First-principles data

normal spinel MgIn2O4; DFT-PBEsol; total spin moment 0.00 μB per formula unit
orthorhombic Gd2InSbO7 (space group Imma); DFT (r2SCAN); net moment 0.00 μB/formula unit
orthorhombic GdScO3 (space group Pnma); DFT (r2SCAN); total magnetic moment per formula unit 0.00 μB
cubic antiperovskite Li3OCl; optB86b-vdW; total spin moment 0.00 μB/formula unit